| Crystal | Symmetry | System | Functional | Calculated widest gap near the Fermi level [eV] | Calculated gap between filled and empty levels [eV] | measured |
|---|---|---|---|---|---|---|
| trigonal Ca2CdI6 | P-31m, No. 162 | - | GW (G₀W₀@r2SCAN) | 4.270 | 4.270 | - |
| K2NaSbCl6 | R3 | - | r2SCAN+D3(BJ)-ATM | 3.672 | 3.672 | - |
| BaGe2As2 | P42mc | Se substituting for As, 1 in 16 | HSE06 | 0.677 | 0.000 | - |
| CdZnI4 | P-4m2 | - | AK13 | 3.522 | 3.522 | - |
| monoclinic As2S5 | C2/c, No. 15 | substitutional phosphorus on the arsenic site, on 1 of 8 sublattice sites | LDA | 1.208 | 1.208 | undoped As2S5 (amorphous): optical gap = 2.2 eV (optical absorption edge) |
| orthorhombic Na2PtSe2 | Cmc2_1, No. 36 | substitutional lithium on the sodium site (8-fold site), on 1 of 12 sublattice sites | evGW0@r2SCAN | 2.150 | 2.150 | - |